Computed values

We ran PET-OMat-S (machine-learned potential) on Sn2SiGe2 [Cm] and found that its G_Hill is 31.44 GPa, its polycrystalline Young's modulus (Hill) is 77.59 GPa, its VRH Poisson's ratio is 0.234, its Vickers hardness (empirical model) is 4.747 GPa, its longitudinal acoustic velocity (polycrystalline average) is 4.291 km/s and its transverse sound velocity v_t of the polycrystalline aggregate is 2.529 km/s. We ran MACE-MPA-0 (machine-learned potential) on Sr2Hf3O8 [C2/m] and found that its G_Hill is 43.44 GPa, its polycrystalline Young's modulus (Hill) is 114.7 GPa, its VRH Poisson's ratio is 0.320, its longitudinal acoustic velocity (polycrystalline average) is 4.862 km/s, its transverse sound velocity v_t of the polycrystalline aggregate is 2.501 km/s and its Debye temperature derived from elastic moduli is 335.0 K.